Simulation summary

Ti4Mn2Ge5 in Ibam / r2SCAN / mass per unit volume: 6.64 g/cm^3 / signed distance to the hull of all other phases (positive above): 16 meV per atom / cohesive energy of the solid: 4.60 eV atom⁻¹ / DOS(E_F): 0.50 per eV per atom